Simulation summary

## Au$_{5}$AgP [P4/mmm]
PET-OMat-S (machine-learned potential) results
volume of the conventional unit cell: 127.5 Å³
number of atoms in the cell: 7

## Li$_{3}$AgSr$_{4}$As$_{4}$ [I$\bar{4}$2m]
r2SCAN results
volume of the conventional unit cell (24 atoms): 569.9 Å³
volume per atom: 23.75 Å³

## NaNbTe2 [P-6m2]
LAK results
volume of the conventional unit cell: 106.8 Å³
number of atoms in the cell: 4
volume per atom: 26.69 Å³

## Sr$_{2}$AuIn$_{3}$ [Cm]
r2SCAN results
volume of the conventional unit cell: 337.7 Å³
number of formula units Z: 2

## La2Pd3InSn4 [P-4m2]
r2SCAN results
volume of the conventional unit cell: 236.4 Å³
number of atoms in the cell: 10

## double perovskite barium magnesium tungstate
HSE06 results
volume of the conventional unit cell: 531.2 Å³
number of formula units Z: 4

## MnFePt$_{3}$Ni$_{3}$ [P4mm]
PBEsol results
volume of the conventional unit cell (Z = 1): 101.6 Å³

## Co$_{2}$Pd$_{2}$Ni$_{3}$ [R3m]
EAM (force field) results
volume of the conventional unit cell (hexagonal axes): 258.4 Å³
number of formula units Z: 3

## YAlO$_{3}$ (yttrium orthoaluminate) [Imma]
r2SCAN results
volume of the conventional unit cell: 202.4 Å³
number of formula units Z: 4
volume per atom: 10.12 Å³

## ordered MgSiAs$_{0.5}$P$_{1.5}$ [C2]
PBEsol results
volume of the conventional unit cell: 341.3 Å³
number of atoms in the cell: 16
volume per atom: 21.33 Å³

## Cd3HgZn2Te6 [P3m1]
HSE06 results
volume of the conventional unit cell (Z = 1): 398.5 Å³
volume per atom: 33.21 Å³

## Mg15BeNb32O96 [C2]
r2SCAN results
volume of the conventional unit cell (Z = 2): 3260 Å³

## Cr2Al5Sn [C2/m]
PBE results
volume of the conventional unit cell (32 atoms): 502.4 Å³

## Cu$_{12}$Hg$_{6}$Sn$_{5}$SiTe$_{24}$ [C2]
HSEsol results
volume of the conventional unit cell (96 atoms): 2785 Å³

## Cd3S2Se [Fdd2]
Stillinger-Weber (force field) results
volume of the conventional unit cell: 2472 Å³
number of atoms in the cell: 96

## ordered NbW$_{0.5}$Mo$_{0.5}$ [Cmmm]
PET-MAD-S 1.6 (machine-learned potential) results
volume of the conventional unit cell (8 atoms): 134.9 Å³
volume per atom: 16.87 Å³